Compound	Space group	Method	Result
HfMg6S8	Fm-3m, cubic	HSE06	unit-cell volume (60 atoms) 1130 Å³
RhTi3	Cmcm, orthorhombic	PBEsol	cell volume (16 atoms) 242.8 Å³